Calculations on La2(C4O4)(SO4)2·4H2O (P2_1/c) with r2SCAN+rVV10 yield an E_above_hull of 90 meV/atom, an E_coh of 5.02 eV atom⁻¹ and a ρ of 3.22 g/cm^3.
Calculations on VCr2K3Se6 (C2/m) with r2SCAN yield an E_above_hull of 13 meV/atom, an E_coh of 3.59 eV atom⁻¹ and a ρ of 4.36 g/cm^3.